amorphous Al2Sr2O5 on GaN | r2SCAN with hybrid band edges (remark: a learned potential made the glass; this method failed a lab check: barrier for electrons) | conduction band discontinuity (barrier for electrons): 2.009 eV
P-3m1 PtSe2(0001) on Pnma CaSc2O4(001) | r2SCAN+rVV10 with HSE06 band edges (remark: this method failed a lab check: a barrier's change between two metals on one substrate) | n-type SBH: 3.19 eV | p-type SBH: 2.01 eV
1L-WSe2 supported on Pd (111) | r2SCAN+rVV10 with HSE06 band edges (remark: this method failed a lab check: a barrier's change between two contacts, against spectra) | n-type SBH: 1.128 eV | p-type SBH: 0.622 eV
Ni (100)/MoO3 (100) interface | r2SCAN+rVV10 with HSE06 band edges (remark: this method failed a lab check: a barrier's change between two metals on one substrate) | n-type SBH: 0.233 eV | p-type SBH: 2.97 eV
monolayer PtTe2 on Cu(100) | r2SCAN+rVV10 with HSE06 band edges (remark: this method failed a lab check: a barrier's change between two contacts, against spectra) | n-type SBH: 0.847 eV | p-type SBH: -0.196 eV
Co-for-Pt substitution at the PtSi/Si interface, PtSi(110) ∥ Si(111), 1.3 x 10^14 cm^-2 | HSE06 (remark: an idealized interface; the same calculation in r2SCAN failed its lab check) | n-type Schottky barrier height: 0.63 eV | Φ_Bp: 0.52 eV
Yb3Si5 on InAlP2 (001) | r2SCAN with HSE06 band edges (remark: this method failed a lab check: a barrier's change between two contacts on one III–V crystal; this method failed a lab check: a barrier's change between two nitrides or other such compounds on Si or Ge) | n-type SBH: 0.33 eV | p-type SBH: 1.90 eV
Li on InP (100) | r2SCAN with HSE06 band edges (remark: this method failed a lab check: a barrier's change between two contacts on one III–V crystal; this method failed a lab check: a barrier's change between two nitrides or other such compounds on Si or Ge) | n-type SBH: -0.487 eV | p-type SBH: 1.82 eV
Ir on ZnO (0001) | r2SCAN with HSE06 band edges (remark: this method failed its lab check) | n-type SBH: 1.26 eV | p-type SBH: 1.23 eV; vs observed: Ir on ZnO: Schottky barrier for electrons = 0.69 eV ((000-1) face, high-defect crystal, remote oxygen plasma, air-exposed, ideality factor 1.58, I-V)
Nb3Rh on Si (100) | r2SCAN with HSE06 band edges (remark: this method failed its lab check) | n-type SBH: 0.45 eV | p-type SBH: 0.67 eV
P213 RhSi(110) on Amm2 KNbO3(010) | r2SCAN+rVV10 with HSE06 band edges (remark: this method failed a lab check: a barrier's change between two metals on one substrate) | n-type SBH: -0.195 eV | p-type SBH: 3.49 eV
TiN (100)/CoAl2O4 (100) interface | r2SCAN+rVV10 with HSE06 band edges (remark: this method failed a lab check: a barrier's change between two metals on one substrate) | n-type SBH: 2.24 eV | p-type SBH: 2.85 eV
In (001)/AgI (100) interface | r2SCAN+rVV10 with HSE06 band edges (remark: this method failed a lab check: a barrier's change between two metals on one substrate) | n-type SBH: 1.27 eV | p-type SBH: 1.00 eV
ScNi2 on 4H-SiC (000-1) | r2SCAN with HSE06 band edges (remark: this method failed its lab check) | n-type SBH: 1.18 eV | p-type SBH: 1.96 eV
VSb2 on 3C-SiC (100) | r2SCAN with HSE06 band edges (remark: this method failed its lab check) | n-type SBH: 0.59 eV | p-type SBH: 1.63 eV
ScAg on ZnO (0001) | r2SCAN with HSE06 band edges (remark: this method failed its lab check) | n-type SBH: 0.01 eV | p-type SBH: 2.49 eV
Pt (111)–CaO (001) interface | r2SCAN+rVV10 with HSE06 band edges | n-type SBH: 3.35 eV
V3Pd on SiGe(001) | r2SCAN with HSE06 band edges (remark: this method failed its lab check) | n-type SBH: 0.58 eV | p-type SBH: 0.45 eV
amorphous Si0.9Sc0.1O1.95 on GaN | r2SCAN with hybrid band edges (remark: a learned potential made the glass; this method failed a lab check: barrier for electrons) | conduction band discontinuity (barrier for electrons): 3.93 eV
bcc W (110)/Bi2MoO6 (100) interface | r2SCAN+rVV10 with HSE06 band edges (remark: this method failed a lab check: a barrier's change between two metals on one substrate) | n-type SBH: 0.223 eV | p-type SBH: 2.82 eV
YMg (100)/Ca3Ti2O7 (100) interface | r2SCAN+rVV10 with HSE06 band edges (remark: this method failed a lab check: a barrier's change between two metals on one substrate) | n-type SBH: 0.174 eV | p-type SBH: 3.86 eV
V (110)–Ta2O5 (110) interface | r2SCAN+rVV10 with HSE06 band edges | n-type SBH: 0.71 eV
Eu on InGaAs2(001) | r2SCAN with HSE06 band edges (remark: this method failed a lab check: a barrier's change between two contacts on one III–V crystal; this method failed a lab check: a barrier's change between two nitrides or other such compounds on Si or Ge) | n-type SBH: -0.48 eV | p-type SBH: 1.00 eV
NiSi2 on Si (100), with segregated Y | r2SCAN with HSE06 band edges (remark: this method failed its lab check) | n-type SBH: -0.03 eV | p-type SBH: 1.15 eV